Crystal & Symmetry & Functional & Result \\
\hline
Ge2B2O7 & P-1 & DFT-r2SCAN & conventional cell volume (11 atoms) 99.11 Å³ \\
LaCu2Al3 & P6/mmm & DFT (LDA) & conventional cell volume (6 atoms) 100.4 Å³ \\
zirconium nitride & P6_3/mmc & MS2 & cell volume 47.90 Å³; number of atoms in the cell 4 \\
LiCoAs & P4/nmm & r2SCAN+rVV10 & conventional cell volume (Z = 2) 82.92 Å³; volume per atom 13.82 Å³ \\
Ti2MoC3 & Pnma & DFT-r2SCAN & volume of the conventional unit cell (Z = 4) 243.5 Å³ \\
Li2CuAsS4 & I-42m & MACE-MPA-0 (machine-learned potential) & volume of the unit cell 319.2 Å³; number of atoms in the cell 16 \\
antifluorite sodium sulfide & Fm-3m & DFT (LDA) & cell volume V (Z = 4) 260.2 Å³ \\
NbWFe4 & F-43m & DFT-r2SCAN & cell volume V 317.8 Å³; number of atoms in the cell 24; volume per atom 13.24 Å³ \\